DFT results

formula; symmetry; functional; Fermi-level density of states [per eV per atom]
La2MgAg; P4/mmm, #123; r2SCAN; 1.01